MACE-MPA-0 (machine-learned potential) gives Co3GeSi2Ti3 (P-6) a conventional cell volume (Z = 1) of 119.1 Å³ and a volume per atom of 13.23 Å³. r²SCAN+rVV10 gives Ir2LiSn (Fm-3m) a conventional cell volume (Z = 4) of 232.8 Å³ and a volume per atom of 14.55 Å³. DFT (r2SCAN) predicts that CNV2 (R-3m) has a conventional cell volume (hexagonal axes) of 106.0 Å³ and a number of atoms in the cell of 12. r²SCAN+U gives Cs2MnO3 (C2/c) a conventional cell volume of 474.5 Å³, a number of atoms in the cell of 24 and a volume per atom of 19.77 Å³.